BP (P42/mnm) by r²SCAN → hole mass (harmonic mean over directions) 0.360 m_e